formula & space group & method & result \\
\hline
α-NaVO3 & C2/c & r2SCAN+rVV10 & cell volume V 537.2 Å³; number of formula units Z 8 \\
Y$_6$Cu$_2$Al & Immm, no. 71 & r²SCAN & cell volume V 938.9 Å³; number of atoms in the cell 36; volume per atom 26.08 Å³ \\
Rb$_3$TlIn$_4$Se$_4$ & Cm, no. 8 & HSE06 & cell volume V 805.4 Å³; number of formula units Z 2 \\
Sr$_2$PdAg & P2$_1$/m, no. 11 & r²SCAN & cell volume V (8 atoms) 234.9 Å³ \\
NaNb$_6$Se$_8$ & P$\bar{3}$, no. 147 & r²SCAN & cell volume V 308.4 Å³; number of atoms in the cell 15 \\
SrCu$_2$GeO$_4$ & P3$_2$21, no. 154 & MACE-MPA-0+D3(BJ) (machine-learned potential) & cell volume V 308.2 Å³; number of atoms in the cell 24; volume per atom 12.84 Å³ \\
L12 Cu$_3$Au & - & GGA-PBEsol & cell volume V 51.21 Å³; number of atoms in the cell 4; volume per atom 12.80 Å³ \\
Cs$_2$RbGaSb$_2$ & Ibam, no. 72 & r2SCAN+rVV10 & cell volume V 1008 Å³; number of atoms in the cell 24 \\
Mn$_2$MoO$_4$ & C2/c, no. 15 & r2SCAN+U+rVV10 & cell volume V (Z = 4) 338.5 Å³ \\
Ba$_3$VSe$_5$ & P6$_3$/mcm, no. 193 & r2SCAN+rVV10 & cell volume V (Z = 6) 1490 Å³ \\
Co$_4$(H$_2$PO$_3$)(H$_3$PO$_2$)(H$_2$PO$_2$)$_2$Cl$_5$·3H$_2$O & P1, no. 1 & r2SCAN+U+rVV10 & cell volume V (Z = 1) 463.2 Å³ \\
monazite-type CaSO4 & P21/c & r²SCAN & cell volume V 284.9 Å³; number of atoms in the cell 24 \\